Calculated properties

Crystal  Space group  System  Method  Remark  Result
Co-Ir compound CoIr3  P4/mmm  -  DFT (PBEsol)  -  volume per atom 13.2 A^3/atom
Co-Ni-Ag-Cu compound Co5NiAgCu  P2  neutral missing nickel atom, supercell of 32 atoms  DFT (r2SCAN)  -  mean outward NN displacement Δr around the defect -0.009 Å; largest displacement magnitude among host-lattice atoms 0.180 Å
tetragonal lanthanum orthovanadate  I4_1/amd  substitutional chlorine on the oxygen site  r²SCAN with HSE06 band edges  -  number of singly occupied orbitals in the +1 charge state 0.00; number of singly occupied orbitals in the 0 charge state 1
V4O3F9  P1  -  r²SCAN+U  -  density of states effective mass for electrons 4.1 m_0; effective conduction band density of states (300 K) 2.1e+20 per cm³; energy difference from the first conduction band to the next with the same spin 0.42 eV; absolute energy difference between the majority- and minority-spin conduction band edges 0.40 eV; mh 4.9 m_0; valence band DOS mass 5.8 m_0
4H-SiC  P63mc  Sc on Si's site next to interstitial O  hybrid DFT (HSE06)  at or just beyond a band edge in HSE06  (2+/+) thermodynamic transition level above the valence band edge -0.10 eV; (2+/+) thermodynamic transition level below the conduction band edge 3.24 eV
calcium indium tin telluride CaIn2SnTe4  P2/m  -  r²SCAN+rVV10  -  Re εr at 633 nm wavelength 12; imaginary part of the relative permittivity at 633 nm 23
protactinium(IV) chloride  I4_1/amd  -  hybrid DFT (HSE06)  -  electronic contribution to the dielectric constant 3.75; index of refraction 1.94; Δn 0.135; below-bandgap Fresnel reflectance 0.102; optical polarizability 15.0 Å³ per formula unit
BaCa4Rh  C2/c  -  DFT (r2SCAN)  -  Ba 5p orbital occupancy per atom 6.0; centroid of the occupied Ba 5p PDOS (EF = 0) -14.65 eV; Rh 4d orbital occupancy per atom 9.2; centroid of the occupied Rh 4d PDOS (EF = 0) -1.92 eV
potassium lithium strontium bromide KLiSrBr4  P2_1/m  -  r²SCAN+rVV10  -  mean Bader atomic volume of potassium 22.5 Å^3; mean Bader atomic volume of lithium 3.5 Å^3; mean Bader atomic volume of strontium 19.8 Å^3; mean Bader atomic volume of bromine 42.0 Å^3
calcium aluminum chromium oxide Ca2AlCrO5  Ima2  -  r²SCAN+U  -  ω_max 896 cm⁻¹; highest zone-centre LO frequency 888 cm⁻¹; mean phonon frequency 383 cm⁻¹; equivalent Debye temperature for the first phonon frequency moment 735 K; width of the widest forbidden frequency range between phonon bands 0 cm⁻¹; ZPE 71.3 meV per atom
Mg-Ag compound Mg3Ag4  I4/mmm  -  DFT (r2SCAN)  -  shear modulus G 28 GPa; Young's modulus E 74 GPa
sodium niobium oxide NaNbO2  P6_3/mmc  -  DFT (r2SCAN)  -  electron Fröhlich coupling constant α 0.69; binding energy of the large electron polaron 42.5 meV; Fröhlich hole–LO-phonon coupling constant α 0.57; large hole polaron binding energy 34.9 meV; large-polaron mass m_pol (holes) 0.770 m_0
lanthanum palladium germanide La3Pd4Ge4  Immm  -  DFT (r2SCAN)  -  unscreened Drude plasma energy 3.43 eV; minimum unscreened plasma energy over polarizations 2.63 eV; first (lowest) plasmon energy 12.70 eV; αs (opaque sample) 48 %; T_lum (film thickness 10 nm) 43 %; spectral width of the indefinite-permittivity range 0.00 eV
CaFe6Ge6  Immm  -  DFT (r2SCAN)  -  ΔEf -0.15 eV per atom
Ti2(CN2)3  R-3c  (01-12) slab  DFT (r2SCAN)  -  work function Φ 4.35 eV
Hf6TiN7  R-3  -  DFT (r2SCAN)  -  lattice parameter a 8.404 Å; c lattice constant 7.790 Å